formula & space group & system & theory & electrical resistivity at 300 K [micro-ohm cm] \\
\hline
Nb3Ir & Pm-3n & - & r2SCAN & 30 \\
B2 RuGa & Pm-3m & - & r2SCAN & 11 \\
Ca$_2$PtAuN & P4/mmm & cell parameters taken from Ca$_2$NiAuN & PBEsol & 9 \\
orthorhombic MnNiSi & - & - & PBEsol & 27 \\
NbWGe$_2$Si$_2$ & Cmmm & - & PBEsol & 14 \\
Ni$_5$Ge$_3$ & C2/c & - & PBEsol & 35 \\
Sc$_2$Ti$_2$N$_3$ & C2/m & - & r2SCAN & 44 \\
HfTe$_3$ & P2$_1$/m & - & PBEsol with spin–orbit coupling & 38 \\
CsCl-type PdIn & - & - & r2SCAN & 10 \\
FePd$_3$Pt$_2$ & Cmmm & - & PBEsol & 7 \\
Li$_4$ZnGa & Cmcm & - & r2SCAN & 22 \\
TiTaN2 & Pmmn & - & r2SCAN & 31 \\